DFT results

monoclinic Hg2Ge2Bi3As (C2, No. 5)
functional: r²SCAN
unit cell volume (Z = 2): 507.7 Å³

BaAu (I41/amd)
functional: GGA-PBE
unit cell volume (Z = 8): 550.7 Å³

orthorhombic BeZnS2 (Pmn21, No. 31)
functional: PET-OMat-S (machine-learned potential)
unit cell volume (8 atoms): 137.2 Å³
volume per atom: 17.14 Å³

orthorhombic Na2Ca3AgAs3 (Amm2, No. 38)
functional: HSE
unit cell volume: 421.2 Å³
number of formula units Z: 2
volume per atom: 23.40 Å³

Cs2NaRhCl6 (Fm-3m)
functional: TM
unit cell volume (Z = 4): 1054 Å³
volume per atom: 26.36 Å³

triclinic C4H6Cl10Ge4 (P-1, No. 2)
functional: r²SCAN+D3(BJ)
unit cell volume (24 atoms): 464.4 Å³

PdPt6Zn (P4/mmm)
functional: r²SCAN
unit cell volume: 119.7 Å³
number of atoms in the cell: 8

GaB2P2Sb (P3m1)
functional: GGA-PBEsol
unit cell volume (Z = 1): 98.60 Å³

monoclinic SrPd2Sn2 (C2/m, No. 12)
functional: MACE-MPA-0 (machine-learned potential)
unit cell volume (10 atoms): 247.5 Å³

orthorhombic MgNaN (Ama2, No. 40)
functional: vdW-DF3-opt1
unit cell volume: 201.0 Å³
number of atoms in the cell: 12

NbW4 (I4/m)
functional: HISS
unit cell volume: 160.6 Å³
number of atoms in the cell: 10

tetragonal Y3ScZn2 (P4/mmm, No. 123)
functional: r²SCAN
unit cell volume: 150.2 Å³
number of atoms in the cell: 6
volume per atom: 25.04 Å³

Pb4ZnS2Te3 (R3m)
functional: r²SCAN
unit cell volume (hexagonal axes): 1126 Å³
number of formula units Z: 3
volume per atom: 37.55 Å³

Sn2Bi2Te5 (Cm)
functional: PET-MAD-S 1.6 (machine-learned potential)
unit cell volume (Z = 2): 638.1 Å³

monoclinic BaIn2O4 (P21/c, No. 14)
functional: HSE06+D3
unit cell volume (56 atoms): 803.0 Å³

Zn3S2Se (Imm2)
functional: vdW-DF3-opt1
unit cell volume: 242.6 Å³
number of formula units Z: 2
volume per atom: 20.21 Å³